Simulation summary

crystal  symmetry  theory  result
monoclinic Ga₆Sb₃Se₂S  C2/m  PET-OMAD-S (machine-learned potential)  cell volume V (Z = 2) 508.0 Å³; volume per atom 21.17 Å³
BaSrCa2O2Se2  P3m1  DFT-LDA  cell volume V 198.0 Å³; number of formula units Z 1; volume per atom 24.75 Å³
rhombohedral Pb₃Nb₂O₈  R3̄m  HSE  cell volume V (hexagonal axes) 637.6 Å³; number of formula units Z 3
rhombohedral HgMgO₂  R3m  GGA-PBEsol  cell volume V (hexagonal axes) 172.5 Å³; number of formula units Z 3; volume per atom 14.37 Å³